I4/mmm Y2BiO2(101) on R-3m Al4C3(0001) by r2SCAN+rVV10 with HSE06 band edges (remark: this method failed a lab check: a barrier's change between two metals on one substrate) => electron Schottky barrier 0.197 eV, hole Schottky barrier 1.95 eV
(100)-oriented ordered Ta0.5Nb0.5Ge2 surface [C2/m], 8.5 Å film by r2SCAN+SOC => vacuum work function 4.26 eV
CoRhSb2 [P-3m1] by r2SCAN meta-GGA => principal component of the electric field gradient at the cobalt site -0.95 ×10²¹ V/m², cobalt electric field gradient (EFG) asymmetry parameter 0.44, size of the Co NMR quadrupolar coupling CQ 9.61 MHz, Co NQR frequency ν_NQR (highest line) 2.02 MHz, principal component of the electric field gradient at the rhodium site -4.62 ×10²¹ V/m², rhodium electric field gradient (EFG) asymmetry parameter 0.01
Ca3MgO4 [Cmmm] by r2SCAN meta-GGA => wavenumber ν̃ of the most intense IR line 235 cm^-1, intensity of the strongest infrared line 955 km/mol, total IR intensity 5510 km/mol, ωLO,max 608 cm^-1